{"formula": "CsRb₂I₃", "sg": "P3̄m1, no. 164", "xc": "PET-OMAD-S (machine-learned potential)", "formation energy [eV per atom]": -1.61}
{"formula": "Li₂CuCl₄", "sg": "C2/m, no. 12", "xc": "r2SCAN+rVV10", "formation energy [eV per atom]": -1.55}